Computed values

Hf3BN2 (Cmcm) | r2SCAN meta-GGA | theoretical density 13.23 g/cm3 | ΔE vs. competing phases 48 meV atom⁻¹ | cohesive energy per atom 7.34 eV atom⁻¹ | electronic DOS g(EF) 0.28 per eV per atom
Ga2TeSe2 (I41md) | r²SCAN+rVV10 | theoretical density 4.99 g/cm3 | ΔE vs. competing phases -10 meV atom⁻¹ | cohesive energy per atom 3.39 eV atom⁻¹